First-principles data

PET-OMat-S (machine-learned potential) run on tetragonal In3GaSb4 (P-4m2) finished: unit-cell volume = 279.0 Å³, number of atoms in the cell = 8
GGA-PBE run on Hf2GeSiTe2 (P-4m2) (remark: doubtful: it relaxed to a cell whose proportions differ from the given one's by over 8%) finished: unit-cell volume = 139.8 Å³, number of formula units Z = 1